| formula | symmetry | theory | result |
|---|---|---|---|
| TmMgGa | P-62m | DFT (r2SCAN) | bulk modulus 68 GPa |
| Sr4Cr3O10 | I4/mmm | hybrid DFT (HSE06) | electronic dielectric constant 5.65; refractive index 2.38; optical anisotropy Δn 0.137; reflectance R (hν < Eg) 0.166; electronic dipole polarizability 29.4 Å³ per formula unit |